Computed values

With TM, we obtain for Co2Ag2Cu3 (R3m) (remark: another spin order may be lower) a total magnetic moment of 3.48 μB per formula unit. With r2SCAN, we obtain for Ba3Os2MnO9 (P3m1) (remark: another spin order may be lower) a net magnetisation of 5.23 μB per formula unit. With PBE, we obtain for K3Mn2Tl (Cmce) (remark: another spin order may be lower) a total magnetic moment of 8.8 μB/formula unit. With HSE06, we obtain for CuNbVO6 (P1) (remark: another spin order may be lower) a total magnetic moment of 1.00 μB per formula unit. Calculations on Ba9Pd6O2 (R-3) with PBEsol yield a net magnetic moment of 0.00 μB per formula unit. Calculations on cesium tetrafluoroborate (I-42m) with r²SCAN+rVV10 yield a net magnetic moment of 0.00 μB per formula unit. With PBEsol, we obtain for LaVO3 (Pm-3m) (remark: doubtful; another spin order may be lower) a net moment per formula unit of 0.58 μB. Calculations on Zn2SnS4 (I-42m) with r²SCAN+rVV10 yield a magnetic moment of 0.00 μB per formula unit.